First-principles data

1. V3O4 (Fd-3m): DFT (PBE) (remark: not the ground state) cell volume 601.1 Å³, number of formula units Z 8
2. monoclinic Cu2GeSTe2 (#8): DFT (r2SCAN) unit cell volume 285.3 Å³, number of atoms in the cell 12, volume per atom 23.77 Å³
3. orthorhombic thorium hafnium nitride (ThHf2N4) (#63): DFT (r2SCAN) volume of the conventional unit cell (28 atoms) 372.1 Å³
4. hexagonal CaNi2Rh3 intermetallic (#191): DFT (PBE) unit cell volume (Z = 1) 95.46 Å³, volume per atom 15.91 Å³
5. Lu4ScIn5 (P4/mmm): DFT (r2SCAN) cell volume V 242.3 Å³, number of atoms in the cell 10
6. monoclinic SrRu2Ga5 intermetallic (#12): hybrid DFT (HSE06) unit cell volume (Z = 2) 298.3 Å³
7. Sc2Ru6C (Fm-3m): DFT (PBEsol) unit cell volume (36 atoms) 491.7 Å³
8. tetragonal BaScPt2Zn intermetallic (#119): DFT (PBEsol) volume of the conventional unit cell (Z = 2) 215.5 Å³
9. orthorhombic Ge (germanium) (#63): r2SCAN+rVV10 unit-cell volume 181.9 Å³, number of atoms in the cell 8
10. orthorhombic potassium barium manganese arsenide (KBa2Mn2As3) (#63): DFT (r2SCAN) volume of the unit cell 892.5 Å³, number of formula units Z 4
11. tetragonal nickel tantalum oxide (NiTaO4) (#109): DFT (r2SCAN) unit cell volume (24 atoms) 254.4 Å³
12. hexagonal WNi3 intermetallic (#194): MEAM (force field) cell volume V (Z = 2) 94.16 Å³
13. paraelectric lithium metaniobate: DFT (PBE) unit cell volume (hexagonal axes) 332.4 Å³, number of atoms in the cell 30
14. trigonal SnNb2SSe5 (#156): rev-vdW-DF2 unit cell volume 204.2 Å³, number of atoms in the cell 9
15. tetragonal V5RuGa2 intermetallic (#115): DFT (r2SCAN) unit-cell volume 106.4 Å³, number of atoms in the cell 8, volume per atom 13.30 Å³
16. rhombohedral beryllium magnesium mercury sulfide (BeMg3Hg3S7) (#160): PBEsol+D3(BJ) volume of the conventional unit cell (hexagonal axes) 930.6 Å³, number of atoms in the cell 42
17. cubic Au (gold) (#225): DFT (PBEsol) unit cell volume (4 atoms) 67.94 Å³
18. triclinic palladium hafnium oxide (PdHf2O5) (#2): DFT (r2SCAN) cell volume V (Z = 10) 945.6 Å³
19. orthorhombic AlGa4P3As2 (#22): SG4 unit cell volume 839.6 Å³, number of formula units Z 4
20. orthorhombic zirconium nickel phosphide (ZrNiP) (#62): DFT (r2SCAN) volume of the unit cell 169.1 Å³, number of atoms in the cell 12
21. tetragonal GaSb (gallium(III) antimonide) (#123): PET-MAD-S 1.6 (machine-learned potential) unit cell volume (6 atoms) 144.2 Å³, volume per atom 24.03 Å³
22. orthorhombic gadolinium lutetium oxide (GdLuO3) (#62): DFT (PBE) volume of the unit cell 281.3 Å³, number of formula units Z 4
23. Ba2TiSnO6 (Fm-3m): rigid-ion Morse (force field) unit cell volume 536.0 Å³, number of atoms in the cell 40, volume per atom 13.40 Å³
24. orthorhombic iron aluminum titanium oxide (FeAlTiO5) (#36): r2SCAN+U cell volume V (32 atoms) 345.9 Å³
25. hexagonal close-packed nickel: DFT (r2SCAN) volume of the unit cell 21.11 Å³, number of atoms in the cell 2
26. rhombohedral NdOBr (neodymium oxide bromide) (#166): r2SCAN+rVV10 cell volume V (hexagonal axes, Z = 6) 414.4 Å³
27. orthorhombic Ti6Co5Zn intermetallic (#71): DFT (r2SCAN) volume of the conventional unit cell 328.6 Å³, number of formula units Z 2
28. orthorhombic Na3In2Bi3 intermetallic (#63): r2SCAN+rVV10 unit cell volume (Z = 4) 998.1 Å³, volume per atom 31.19 Å³
29. hexagonal zirconium aluminum carbide (Zr4AlC3) (#194): r2SCAN+rVV10 unit cell volume 243.2 Å³, number of formula units Z 2, volume per atom 15.20 Å³
30. trigonal tin oxide (Sn6O) (#162): SevenNet-0 (machine-learned potential) conventional cell volume (Z = 1) 163.5 Å³, volume per atom 23.36 Å³
31. MoP (P63/mmc): DFT (r2SCAN) cell volume V (Z = 2) 57.79 Å³
32. monoclinic Mg2La3In4 intermetallic (#12): DFT (r2SCAN) cell volume V 517.8 Å³, number of formula units Z 2